DFT results

compound; symmetry; system; theory; remark; result
MgAu2F8 (magnesium gold fluoride); P21/c, monoclinic; -; r²SCAN; -; "elastic stiffness C44 18.8 GPa; elastic stiffness C55 34.8 GPa; elastic stiffness C66 8.3 GPa; elastic stiffness C15 -0.8 GPa; elastic stiffness C25 -1.9 GPa; elastic stiffness C35 8.1 GPa"
CuLa3GeS7; P63, hexagonal; lanthanum antisite on the copper site, defect formation energy minimized over growth conditions; r²SCAN with HSE06 band edges; -; formation energy (E_F = E_g/2) 2.59 eV
Rb2NaP (rubidium sodium phosphide); P63/mmc, hexagonal; -; LDA; without LO-TO splitting; highest-frequency Γ mode without LO–TO splitting 181 cm-1
Mg2NbGa4; I4/mmm; -; r²SCAN; -; "shortest Mg–Ga distance 2.82 Å; shortest Nb–Ga distance 2.82 Å"